First-principles data

With HSE06, we obtain for triclinic MgV4O10 in P-1 a high-frequency dielectric constant of 4.54, a refractive index of 2.13, a birefringence of 0.304, a R (below Eg) of 0.130 and an electronic polarizability αe of 23.5 Å³ per formula unit.
With r²SCAN with spin–orbit coupling, we obtain for rhombohedral Ti2MoCo6Ni3 in R3m a mL(Ni) with spins along the c direction of 0.012 μ_B.
Calculations on tetragonal Y2Pt4AgAl3 in P-4m2 with r2SCAN yield a compression modulus of 135 GPa.
Calculations on orthorhombic MgZnSe2 in Pmc2_1 with HSE06 yield a calculated minimum direct band gap of 2.917 eV.
With r2SCAN, we obtain for tetragonal DyMgSn in I4/mmm a ρλ figure of merit along the worst transport axis of 55.5 ×10⁻¹⁶ Ω m².
With r²SCAN+rVV10, we obtain for a film of GdTaO4(001) on SrTiO3(110) an interfacial work of separation of 1.74 J m⁻², a minimum interfacial distance of 2.06 Å and an interfacial dipole energy of 0.674 eV.
Calculations on Bi incorporated on the Zr site (BiZr) in amorphous ZrO2 (site average) with HSE06 (remark: this method failed its lab check; a learned potential made the glass) yield a (+/0) charge transition level above the VBM of 1.90 eV, a donor ionization energy (+/0) of 3.31 eV, an acceptor ionization energy (0/-) of 1.53 eV, a (0/-) charge transition level below the CBM of 3.68 eV, a (-/2-) charge transition level above the VBM of 4.73 eV and a (-/2-) charge transition level below the CBM of 0.48 eV.
Calculations on rhombohedral BaSr3Pt8 in R3m with r2SCAN yield an electric field gradient Vzz at Ba of -0.43 ×10²¹ V/m², a η of the EFG at Ba of 0.00, a magnitude of the Ba quadrupole coupling constant of 2.47 MHz and a highest NQR transition frequency for Ba of 1.24 MHz.
With r2SCAN, we obtain for monoclinic Sr4Au5Ge3 in Cm a C46 of -1.5 GPa.
With HSE06, we obtain for La incorporated on the Zr sublattice next to Sc incorporated on the Hf sublattice (LaZr–ScHf) in HfZrO4 (HZO) in Pc (ordered alloy structure) (remark: the host may rearrange around La_Zr–Sc_Hf(+1)) a (+/0) charge transition level above the VBM of 0.66 eV and a donor ionization energy (+/0) of 4.92 eV.
Calculations on holes in Zn2PtO4 in P4322 with r²SCAN with spin–orbit coupling (remark: The holes are so heavy that they may hop rather than move in bands, which the calculation assumes) yield a 600 K Seebeck coefficient when doped to 1e+18 carriers per cubic centimeter of 774 μV/K, a 600 K Seebeck coefficient when doped to 1e+19 carriers per cubic centimeter of 576 μV/K, a 600 K Seebeck coefficient when doped to 1e+20 carriers per cubic centimeter of 379 μV/K and a 600 K Seebeck coefficient when doped to 1e+21 carriers per cubic centimeter of 189 μV/K.
Calculations on CdIn2SiAs4 in I-42m with r²SCAN+rVV10 yield a max. phonon frequency of 395 cm⁻¹, a frequency of the highest longitudinal optical (LO) mode at the Γ point of 385 cm⁻¹, a mean phonon frequency of 172 cm⁻¹, a Debye temperature from the mean phonon frequency of 330 K, a largest phonon DOS gap of 127 cm⁻¹ and a vibrational zero-point energy of 32.0 meV atom⁻¹.
With r2SCAN, we obtain for Ni5Zn2As in I4/mmm a real part of the dielectric function at 633 nm of -10 and an imaginary part of the relative permittivity at 633 nm of 18.
Calculations on monoclinic ZrSn2S4Se2 in Cm with rev-vdW-DF2 yield a volume of 24.6 Å3/atom.
With PBEsol, we obtain for Zn incorporated on the Cr sublattice (ZnCr) in a sheet of CrPS3Te (1 of 6 replaced) an E_vac − E_VBM of 5.50 eV.
Calculations on rhombohedral KPtF6 (potassium hexafluoroplatinate(V)) in R-3m with r2SCAN yield a magnitude of the Pt spin magnetic moment with spin-orbit coupling of 0.27 μ_B and a total spin magnetization with SOC of 0.69 μB per formula unit.